DFT results

## hexagonal NbRuGe (#187)
PET-MAD-S 1.6 (machine-learned potential) results
lowest optical phonon at the zone centre (negative if imaginary): 77.60 cm⁻¹

## cubic NaLi3TiS4 (#215)
r²SCAN results
field gradient Vzz (S): -0.37 ×10²¹ V/m²
field gradient's asymmetry (S): 0.00
quadrupole coupling size (S): 0.616 MHz
highest NQR line (S): 0.308 MHz

## triclinic CaGe2O5
HSE results
calculated band gap: 4.7 eV

## orthorhombic Hf2Nb2CN2 (#44)
SG4 results
volume: 13 Å³ per atom

## rhombohedral cesium iodate (#160), (0001)-plane biaxial strain: -0.8%
PET-OMat-S (machine-learned potential) results
energy relative to the unstrained cell: 0.412 meV/atom
mean in-plane stress, positive in tension: -0.380 GPa

## monoclinic FrLiSO3·2H2O (#8)
r²SCAN results
field gradient Vzz (S): -19.9 ×10²¹ V/m²
field gradient's asymmetry (S): 0.02
quadrupole coupling size (S): 33.4 MHz
highest NQR line (S): 16.7 MHz

## CaSi3 (I4/mmm)
r²SCAN results
phonon energy below which half of the resistivity at 77 K lies: 18 meV

## Ag2FeGeS4 (I-42m)
r²SCAN results
hole mass (in the ab plane): 3.2 m_e
hole mass (along c): 9.8 m_e

## tetragonal Ba2IrNSe (#123)
r²SCAN+rVV10 results
absorption of a small sphere in water (400 to 700 nm): 23 μm²/μm³
absorption of a small sphere in water (700 to 1350 nm): 2.5 μm²/μm³

## monoclinic Rb2Nb3Cl9 (#12), 300 K
r²SCAN+rVV10 results
lattice thermal conductivity within one 100 nm grain (a): 0.49 W/(m K)
lattice thermal conductivity within one 100 nm grain (b): 0.28 W/(m K)
lattice thermal conductivity within one 100 nm grain (c): 0.40 W/(m K)

## Te2BrCl (C2/m)
r²SCAN+rVV10 results
energy above hull: 22 meV/atom
cohesive energy: 2.32 eV/atom
density: 4.87 g/cm³
formation energy with spin-orbit coupling: -0.363 eV/atom

## orthorhombic Pa2CrSi2 (#55)
r²SCAN results
volume: 19 Å³ per atom

## Zr4Sb2AsP (P-3m1)
r²SCAN results
resistivity at 300 K: 36 μΩ cm

## K2PaOsO6 (Fm-3m)
r²SCAN + spin-orbit coupling results
magnetic anisotropy constant: 4.38 MJ/m³
magnetic anisotropy energy: 3.8 meV per magnetic atom

## NaAgSn2Cl6 (R3)
r²SCAN + spin-orbit coupling results
valence spin splitting: 0.00 meV
conduction spin splitting: 100 meV

## a-HfO2 with an Ir3Pb metal gate
r²SCAN results
remark: a learned potential made the glass
work function of the parted electrode: 4.022 eV
unrelaxed work of separation: 0.388 J/m²